Computed values

With rev-vdW-DF2, we obtain for rhombohedral H3SBr in #160 a magnetic moment per formula unit of 0.00 μB. Calculations on orthorhombic Mg2Sc2Y3 in #65 with r2SCAN meta-GGA yield a total spin moment of 0.00 μB per formula unit. Calculations on trigonal PdMg2K3F9 in #164 with r2SCAN meta-GGA yield a total spin moment of 0.00 μB/formula unit. Calculations on trigonal ZrMn2Se6 in #164 with r2SCAN+rVV10 (remark: the magnetic order is undecided) yield a total spin moment per formula unit of 6.02 μB.